HSE06+SOC run on jadeite (AlNaSi2O6), p-type carriers finished: Seebeck coefficient at 900 K (doping 1e+18 per cm³) = 884 μV/K, Seebeck coefficient at 900 K (doping 1e+19 per cm³) = 686 μV/K, Seebeck coefficient at 900 K (doping 1e+20 per cm³) = 488 μV/K, Seebeck coefficient at 900 K (doping 1e+21 per cm³) = 292 μV/K
r2SCAN+SOC run on ordered Hf0.5Ti0.5S3 [Pm, No. 6], conduction electrons (remark: The undoped crystal's own electrons and holes change the coefficient by 10 μV/K or more up to 10¹⁹ per cm³ at 900 K, and the second set's often at heavier doping and lower temperature too. Those values hang on the gap, and on giving electrons and holes the same relaxation time. r2SCAN usually makes a gap too narrow. HSE06 gives these bands a gap of 1.46 eV) finished: Seebeck coefficient at 900 K (doping 1e+18 per cm³) = -145 μV/K, Seebeck coefficient at 900 K (doping 1e+19 per cm³) = -454 μV/K, Seebeck coefficient at 900 K (doping 1e+20 per cm³) = -288 μV/K, Seebeck coefficient at 900 K (doping 1e+21 per cm³) = -106 μV/K
r2SCAN+SOC run on YOF [Pnma], holes finished: Seebeck coefficient at 900 K (doping 1e+18 per cm³) = 874 μV/K, Seebeck coefficient at 900 K (doping 1e+19 per cm³) = 676 μV/K, Seebeck coefficient at 900 K (doping 1e+20 per cm³) = 478 μV/K, Seebeck coefficient at 900 K (doping 1e+21 per cm³) = 280 μV/K
HSE06+SOC run on CaSeO3 [P2_1/c, No. 14], conduction electrons finished: Seebeck coefficient at 900 K (doping 1e+18 per cm³) = -726 μV/K, Seebeck coefficient at 900 K (doping 1e+19 per cm³) = -528 μV/K, Seebeck coefficient at 900 K (doping 1e+20 per cm³) = -331 μV/K, Seebeck coefficient at 900 K (doping 1e+21 per cm³) = -148 μV/K
r2SCAN+SOC run on CsMgH3 [R-3m], electrons finished: Seebeck coefficient at 900 K (doping 1e+18 per cm³) = -519 μV/K, Seebeck coefficient at 900 K (doping 1e+19 per cm³) = -322 μV/K, Seebeck coefficient at 900 K (doping 1e+20 per cm³) = -143 μV/K
r2SCAN+SOC run on AlCuCOCl4 [P-1, No. 2], p-type carriers (remark: The holes are so heavy that they may hop rather than move in bands, which the calculation assumes) finished: Seebeck coefficient at 900 K (doping 1e+18 per cm³) = 833 μV/K, Seebeck coefficient at 900 K (doping 1e+19 per cm³) = 635 μV/K, Seebeck coefficient at 900 K (doping 1e+20 per cm³) = 436 μV/K, Seebeck coefficient at 900 K (doping 1e+21 per cm³) = 236 μV/K
HSE06+SOC run on ZnCaSrSb2 [Cmc2_1, No. 36], p-type carriers finished: Seebeck coefficient at 900 K (doping 1e+18 per cm³) = 34 μV/K, Seebeck coefficient at 900 K (doping 1e+19 per cm³) = 274 μV/K, Seebeck coefficient at 900 K (doping 1e+20 per cm³) = 158 μV/K
r2SCAN+SOC run on Hf2ON2 [I4/mmm], holes finished: Seebeck coefficient at 900 K (doping 1e+18 per cm³) = 777 μV/K, Seebeck coefficient at 900 K (doping 1e+19 per cm³) = 578 μV/K, Seebeck coefficient at 900 K (doping 1e+20 per cm³) = 380 μV/K, Seebeck coefficient at 900 K (doping 1e+21 per cm³) = 183 μV/K
HSE06+SOC run on cubic NiP2, p-type carriers finished: Seebeck coefficient at 900 K (doping 1e+18 per cm³) = 111 μV/K, Seebeck coefficient at 900 K (doping 1e+19 per cm³) = 114 μV/K, Seebeck coefficient at 900 K (doping 1e+20 per cm³) = 135 μV/K, Seebeck coefficient at 900 K (doping 1e+21 per cm³) = 127 μV/K
HSE06+SOC run on KAuSe [Cmcm], holes finished: Seebeck coefficient at 900 K (doping 1e+18 per cm³) = 707 μV/K, Seebeck coefficient at 900 K (doping 1e+19 per cm³) = 509 μV/K, Seebeck coefficient at 900 K (doping 1e+20 per cm³) = 317 μV/K, Seebeck coefficient at 900 K (doping 1e+21 per cm³) = 155 μV/K
r2SCAN+SOC run on Sn2MgLa [I-42m, No. 121], conduction electrons (remark: The undoped crystal's own electrons and holes change the coefficient by 10 μV/K or more up to 10²¹ per cm³ at 300 K, up to 10²¹ at 600 K and up to 10²¹ at 900 K, and the second set's often at heavier doping and lower temperature too. Those values, of which some even have their sign reversed, hang on the overlap, and on giving electrons and holes the same relaxation time. r2SCAN can close a real gap. HSE06 gives these bands no gap) finished: Seebeck coefficient at 900 K (doping 1e+18 per cm³) = 17 μV/K, Seebeck coefficient at 900 K (doping 1e+19 per cm³) = 16 μV/K, Seebeck coefficient at 900 K (doping 1e+20 per cm³) = 15 μV/K, Seebeck coefficient at 900 K (doping 1e+21 per cm³) = 7 μV/K
r2SCAN+SOC run on ordered Ge0.125Si0.875O2 [P3_121, No. 152], conduction electrons finished: Seebeck coefficient at 900 K (doping 1e+18 per cm³) = -562 μV/K, Seebeck coefficient at 900 K (doping 1e+19 per cm³) = -365 μV/K, Seebeck coefficient at 900 K (doping 1e+20 per cm³) = -180 μV/K
HSE06+SOC run on Rb3ZnH5 [I4/mcm], holes finished: Seebeck coefficient at 900 K (doping 1e+18 per cm³) = 656 μV/K, Seebeck coefficient at 900 K (doping 1e+19 per cm³) = 458 μV/K, Seebeck coefficient at 900 K (doping 1e+20 per cm³) = 265 μV/K, Seebeck coefficient at 900 K (doping 1e+21 per cm³) = 97 μV/K
r2SCAN+SOC run on IrTbSi3 [I4mm, No. 107], p-type carriers (remark: The undoped crystal's own electrons and holes change the coefficient by 10 μV/K or more up to 10²¹ per cm³ at 300 K, up to 10²¹ at 600 K and up to 10²¹ at 900 K, and the second set's often at heavier doping and lower temperature too. Those values hang on the overlap, and on giving electrons and holes the same relaxation time. In the DFT code and without spin-orbit coupling, HSE06 gives these bands no gap) finished: Seebeck coefficient at 900 K (doping 1e+18 per cm³) = 5 μV/K, Seebeck coefficient at 900 K (doping 1e+19 per cm³) = 5 μV/K, Seebeck coefficient at 900 K (doping 1e+20 per cm³) = 5 μV/K, Seebeck coefficient at 900 K (doping 1e+21 per cm³) = 6 μV/K
HSE06+SOC run on Sb2S3 [C2/m, No. 12], conduction electrons finished: Seebeck coefficient at 900 K (doping 1e+18 per cm³) = -626 μV/K, Seebeck coefficient at 900 K (doping 1e+19 per cm³) = -428 μV/K, Seebeck coefficient at 900 K (doping 1e+20 per cm³) = -233 μV/K, Seebeck coefficient at 900 K (doping 1e+21 per cm³) = -64 μV/K
r2SCAN+SOC run on 2H-WSe2, p-type carriers (remark: The undoped crystal's own electrons and holes change the coefficient by 10 μV/K or more up to 10¹⁸ per cm³ at 900 K, and the second set's often at heavier doping and lower temperature too. Those values hang on the gap, and on giving electrons and holes the same relaxation time. r2SCAN usually makes a gap too narrow. HSE06 gives these bands a gap of 1.40 eV) finished: Seebeck coefficient at 900 K (doping 1e+18 per cm³) = 571 μV/K, Seebeck coefficient at 900 K (doping 1e+19 per cm³) = 465 μV/K, Seebeck coefficient at 900 K (doping 1e+20 per cm³) = 274 μV/K, Seebeck coefficient at 900 K (doping 1e+21 per cm³) = 103 μV/K
r2SCAN+SOC run on delafossite TaCuN2 [R-3m, No. 166], conduction electrons (remark: The undoped crystal's own electrons and holes change the coefficient by 10 μV/K or more up to 10¹⁸ per cm³ at 600 K and up to 10¹⁹ at 900 K, and the second set's often at heavier doping and lower temperature too. Those values hang on the gap, and on giving electrons and holes the same relaxation time. r2SCAN usually makes a gap too narrow. HSE06 gives these bands a gap of 1.45 eV) finished: Seebeck coefficient at 900 K (doping 1e+18 per cm³) = -223 μV/K, Seebeck coefficient at 900 K (doping 1e+19 per cm³) = -480 μV/K, Seebeck coefficient at 900 K (doping 1e+20 per cm³) = -322 μV/K, Seebeck coefficient at 900 K (doping 1e+21 per cm³) = -139 μV/K
HSE06+SOC run on RuSbP [Pmn21], holes finished: Seebeck coefficient at 900 K (doping 1e+18 per cm³) = 72 μV/K, Seebeck coefficient at 900 K (doping 1e+19 per cm³) = 393 μV/K, Seebeck coefficient at 900 K (doping 1e+20 per cm³) = 310 μV/K, Seebeck coefficient at 900 K (doping 1e+21 per cm³) = 164 μV/K
HSE06+SOC run on SrCaSn2O6 [Pmn21], electrons finished: Seebeck coefficient at 900 K (doping 1e+18 per cm³) = -508 μV/K, Seebeck coefficient at 900 K (doping 1e+19 per cm³) = -312 μV/K, Seebeck coefficient at 900 K (doping 1e+20 per cm³) = -135 μV/K
HSE06+SOC run on InCaBr3 [Cmcm, No. 63], p-type carriers finished: Seebeck coefficient at 900 K (doping 1e+18 per cm³) = 706 μV/K, Seebeck coefficient at 900 K (doping 1e+19 per cm³) = 508 μV/K, Seebeck coefficient at 900 K (doping 1e+20 per cm³) = 313 μV/K, Seebeck coefficient at 900 K (doping 1e+21 per cm³) = 137 μV/K
HSE06+SOC run on CdInSbS [R3m], electrons finished: Seebeck coefficient at 900 K (doping 1e+18 per cm³) = -12 μV/K, Seebeck coefficient at 900 K (doping 1e+19 per cm³) = -81 μV/K, Seebeck coefficient at 900 K (doping 1e+20 per cm³) = -78 μV/K
HSE06+SOC run on ordered BeSiAs0.5P1.5 [C2, No. 5], p-type carriers finished: Seebeck coefficient at 900 K (doping 1e+18 per cm³) = 682 μV/K, Seebeck coefficient at 900 K (doping 1e+19 per cm³) = 484 μV/K, Seebeck coefficient at 900 K (doping 1e+20 per cm³) = 290 μV/K, Seebeck coefficient at 900 K (doping 1e+21 per cm³) = 122 μV/K
HSE06+SOC run on ordered BeGe0.5Si0.5P2 [I-4, No. 82], conduction electrons finished: Seebeck coefficient at 900 K (doping 1e+18 per cm³) = -558 μV/K, Seebeck coefficient at 900 K (doping 1e+19 per cm³) = -364 μV/K, Seebeck coefficient at 900 K (doping 1e+20 per cm³) = -203 μV/K, Seebeck coefficient at 900 K (doping 1e+21 per cm³) = -106 μV/K
HSE06+SOC run on rock-salt SnSe [Fm-3m], holes finished: Seebeck coefficient at 900 K (doping 1e+18 per cm³) = -10 μV/K, Seebeck coefficient at 900 K (doping 1e+19 per cm³) = 23 μV/K, Seebeck coefficient at 900 K (doping 1e+20 per cm³) = 165 μV/K, Seebeck coefficient at 900 K (doping 1e+21 per cm³) = 98 μV/K
r2SCAN+SOC run on SrN6 [Fddd, No. 70], p-type carriers (remark: The holes are so heavy that they may hop rather than move in bands, which the calculation assumes) finished: Seebeck coefficient at 900 K (doping 1e+18 per cm³) = 876 μV/K, Seebeck coefficient at 900 K (doping 1e+19 per cm³) = 678 μV/K, Seebeck coefficient at 900 K (doping 1e+20 per cm³) = 480 μV/K, Seebeck coefficient at 900 K (doping 1e+21 per cm³) = 282 μV/K
HSE06+SOC run on SrGe3S4 [Pm, No. 6], p-type carriers finished: Seebeck coefficient at 900 K (doping 1e+18 per cm³) = 645 μV/K, Seebeck coefficient at 900 K (doping 1e+19 per cm³) = 455 μV/K, Seebeck coefficient at 900 K (doping 1e+20 per cm³) = 260 μV/K, Seebeck coefficient at 900 K (doping 1e+21 per cm³) = 92 μV/K
HSE06+SOC run on WO3 [P-42_1m, No. 113], p-type carriers finished: Seebeck coefficient at 900 K (doping 1e+18 per cm³) = 793 μV/K, Seebeck coefficient at 900 K (doping 1e+19 per cm³) = 594 μV/K, Seebeck coefficient at 900 K (doping 1e+20 per cm³) = 397 μV/K, Seebeck coefficient at 900 K (doping 1e+21 per cm³) = 210 μV/K
HSE06+SOC run on NbGaSrO5 [C2/c, No. 15], p-type carriers finished: Seebeck coefficient at 900 K (doping 1e+18 per cm³) = 811 μV/K, Seebeck coefficient at 900 K (doping 1e+19 per cm³) = 613 μV/K, Seebeck coefficient at 900 K (doping 1e+20 per cm³) = 414 μV/K, Seebeck coefficient at 900 K (doping 1e+21 per cm³) = 218 μV/K
hybrid DFT (HSE06) run on SmTlS2 [R-3m, No. 166], conduction electrons finished: Seebeck coefficient at 900 K (doping 1e+18 per cm³) = -776 μV/K, Seebeck coefficient at 900 K (doping 1e+19 per cm³) = -577 μV/K, Seebeck coefficient at 900 K (doping 1e+20 per cm³) = -380 μV/K, Seebeck coefficient at 900 K (doping 1e+21 per cm³) = -190 μV/K
r2SCAN+SOC run on α-V2Zn2O7 [C2/c, No. 15], p-type carriers finished: Seebeck coefficient at 900 K (doping 1e+18 per cm³) = 758 μV/K, Seebeck coefficient at 900 K (doping 1e+19 per cm³) = 560 μV/K, Seebeck coefficient at 900 K (doping 1e+20 per cm³) = 362 μV/K, Seebeck coefficient at 900 K (doping 1e+21 per cm³) = 164 μV/K
HSE06+SOC run on LuCuO2 [R-3m], electrons finished: Seebeck coefficient at 900 K (doping 1e+18 per cm³) = -710 μV/K, Seebeck coefficient at 900 K (doping 1e+19 per cm³) = -512 μV/K, Seebeck coefficient at 900 K (doping 1e+20 per cm³) = -319 μV/K, Seebeck coefficient at 900 K (doping 1e+21 per cm³) = -148 μV/K
HSE06+SOC run on MgBeSn2P4 [I-4], electrons finished: Seebeck coefficient at 900 K (doping 1e+18 per cm³) = -680 μV/K, Seebeck coefficient at 900 K (doping 1e+19 per cm³) = -483 μV/K, Seebeck coefficient at 900 K (doping 1e+20 per cm³) = -297 μV/K, Seebeck coefficient at 900 K (doping 1e+21 per cm³) = -144 μV/K